At the DFT (r2SCAN) level, the (111) surface of Mn2BeB2 (Cmmm) shows a work function of 5.03 eV. According to r²SCAN+U, Cl6Cs3U (#14) has a bulk modulus of 14 GPa. At the DFT (r2SCAN) level, Ba2Mg3Pt2 (C2/m) shows a bulk modulus of 42 GPa. According to PBE0, zinc at the mercury position in stannite Cu<sub>2</sub>HgSiTe<sub>4</sub> (I-42m, No. 121) (1/5 substitution) has a theoretical widest gap near the Fermi level of 1.663 eV and a theoretical gap between filled and empty levels of 1.663 eV. According to hybrid DFT (HSE06), the Ge/Si<sub>0.25</sub>Ge<sub>0.75</sub>(001) heterojunction with an interfacial Ge or Si atom replaced by As (sheet concentration of 1.59×10¹⁴ atoms/cm²) (remark: the alloy is an ordered stand-in) has a segregation energy (from the interior of Si0.25Ge0.75) of -0.01 eV, a segregation energy (from the interior of Ge) of -0.04 eV and a partition energy (inside Ge less inside Si0.25Ge0.75) of 0.04 eV. At the DFT (r2SCAN) level, Ca<sub>2</sub>HfTaP<sub>4</sub> (P2/m, No. 10) shows a reflectance (450 nm) of 31 %, a reflectance (550 nm) of 37 %, a reflectance (633 nm) of 43 % and a reflectance (650 nm) of 43 %. According to r²SCAN+rVV10, C<sub>15</sub>H<sub>15</sub>Cl<sub>2</sub>N<sub>3</sub>O<sub>4</sub> (P-1, No. 2) has an electrons per atom (filled shells, N 2p) of 3.6, a band centre from the valence band top (filled shells, N 2p) of -4.27 eV, an electrons per atom (filled shells, Cl 3p) of 5.1 and a band centre from the valence band top (filled shells, Cl 3p) of -3.30 eV. According to r²SCAN+U, Tl<sub>4</sub>Mn<sub>3</sub>InF<sub>12</sub> (Im-3m, No. 229) has an electrons per atom (filled shells, Tl 6s) of 1.9, a band centre from the valence band top (filled shells, Tl 6s) of -5.72 eV, an electrons per atom (filled shells, Tl 6p) of 0.5, a band centre from the valence band top (filled shells, Tl 6p) of -6.29 eV, an electrons per atom (filled shells, Mn 3d) of 5.1 and a band centre from the valence band top (filled shells, Mn 3d) of -4.01 eV.